DFT results

r²SCAN predicts that AuGeSiP$_{3}$ [#8] (at 300 K) has a cubic anharmonic force as a percentage of the harmonic force at classical thermal displacements of 17, a four-phonon scattering as a percentage of all scattering of heat-carrying phonons of 11 and a percentage contribution of tunneling to thermal conductivity of 1.
r2SCAN+U predicts that Sr$_{3}$InCrO$_{6}$ [#167] (at 600 K) has a cubic anharmonic force as a percentage of the harmonic force at classical thermal displacements of 20, a four-phonon scattering as a percentage of all scattering of heat-carrying phonons of 8 and a percentage contribution of tunneling to thermal conductivity of 19.
r²SCAN predicts that cadmium metaarsenate (CdAs$_{2}$O$_{6}$) [#162] (at 600 K) has a cubic anharmonic force as a percentage of the harmonic force at classical thermal displacements of 15, a four-phonon scattering as a percentage of all scattering of heat-carrying phonons of 12 and a percentage contribution of tunneling to thermal conductivity of 8.
r2SCAN+rVV10 predicts that Sr3CaSe4 [Cmmm] (at 600 K) has a cubic anharmonic force as a percentage of the harmonic force at classical thermal displacements of 26, a four-phonon scattering as a percentage of all scattering of heat-carrying phonons of 19 and a percentage contribution of tunneling to thermal conductivity of 6.